Calculated properties

Crystal & Symmetry & Method & Result \\
\hline
rhombohedral Sn4As2Se & R-3m & r2SCAN+rVV10 & conventional cell volume (hexagonal axes) 539.1 Å³; number of atoms in the cell 21; volume per atom 25.67 Å³ \\
CsTlO & P-1 & DFT (PBEsol) & conventional cell volume 164.7 Å³; number of atoms in the cell 6 \\
hexagonal CaPd12 & P6/mmm & DFT (r2SCAN) & conventional cell volume 213.8 Å³; number of atoms in the cell 13; volume per atom 16.45 Å³ \\
orthorhombic Ti3Ru3Ni2Al2 & Amm2 & DFT (r2SCAN) & conventional cell volume 269.9 Å³; number of atoms in the cell 20 \\